CrOCl homobilayer by r2SCAN+rVV10 (remark: this method failed a lab check: normal stiffness) => out-of-plane interlayer stiffness 45.0 GPa/nm
Bi3Se4 homobilayer by r2SCAN+rVV10 => out-of-plane interlayer stiffness 32.4 GPa/nm, interlayer shear force constant per unit area 17.0 GPa/nm, interlayer gap between outermost atomic planes 2.689 Å